Simulation summary

Task: estimate the r²SCAN with HSE06 band edges result for F on O's site in Pb4O(BO3)(PO4) in P21/c (site 4e at 0.21 0.72 0.16, in the growth that favours it most) (remark: further charges may be stable).
Answer: defect formation energy of the +1 charge state for EF at the valence band edge -1.98 eV and defect formation energy of the -1 charge state for EF at the valence band edge 3.80 eV

Q: What does r²SCAN with HSE06 band edges give for F_{O} in Ti2SnO6 (titanium tin oxide) in No. 162 (at the allowed chemical potentials that minimize its formation energy) (remark: further charges may be stable)?
A: The defect formation energy of the +1 charge state for EF at the valence band edge is -2.86 eV and the defect formation energy of the 0 charge state for EF at the valence band edge is 0.61 eV.

Task: estimate the r²SCAN with HSE06 band edges result for Mg_{Li} in Li2Ti6O13 (lithium titanium oxide) in No. 12 (at the allowed chemical potentials that minimize its formation energy) (remark: further charges may be stable).
Answer: defect formation energy of the +1 charge state for EF at the valence band edge -3.07 eV

Q: What does r²SCAN with HSE06 band edges give for Zr_{Y} in YF3 (yttrium fluoride) in No. 165 (at the allowed chemical potentials that minimize its formation energy)?
A: The defect formation energy of the +1 charge state for EF at the valence band edge is -6.05 eV, the defect formation energy of the 0 charge state for EF at the valence band edge is 1.12 eV, the defect formation energy of the -1 charge state for EF at the valence band edge is 9.59 eV, the defect formation energy of the -2 charge state for EF at the valence band edge is 18.36 eV and the defect formation energy of the -3 charge state for EF at the valence band edge is 27.21 eV.